Computed values

Q: What does r²SCAN give for tetragonal Ba₂Au₃Sn₄Bi (P4̄m2, no. 115)?
A: The Poisson ratio is 0.37, the density is 9.14 g/cm³ and the hydrostatic bulk modulus is 59.1 GPa.

Task: estimate the r2SCAN+rVV10 result for rhombohedral In₄SnGeSe₈ (R3m, no. 160).
Answer: Poisson ratio 0.45, density 5.54 g/cm³ and hydrostatic bulk modulus 46.6 GPa